Simulation summary

| Crystal | Space group | Method | Volume of the unit cell (Z = 4) [Å³] |
|---|---|---|---|
| CoIr2Sc3 | Cmmm | r²SCAN | 390.0 |